First-principles data

ZrO2 in I4/mmm by DFT (PBE) → magnetic moment per formula unit 0.00 μB
PtMn2B2 in Cmmm by hybrid DFT (HSE06) (remark: other calculations of this phase find no net moment) → magnetic moment per formula unit 8.36 μB
ZnHgCa2S4 in I-42m by DFT (r2SCAN) → magnetic moment per formula unit 0.00 μB
MgI3SCN in Pmn21 by r2SCAN+rVV10 → magnetic moment per formula unit 0.00 μB
Li2O2 in P-62m by DFT (r2SCAN) → magnetic moment per formula unit 0.00 μB
FeTaO4 in Cmm2 by r2SCAN+U → magnetic moment per formula unit 1.67 μB
CaMg3Cu in Pnma by DFT (r2SCAN) → magnetic moment per formula unit 0.00 μB
AlInAg2K4As4 in I222 by r2SCAN+rVV10 → magnetic moment per formula unit 0.00 μB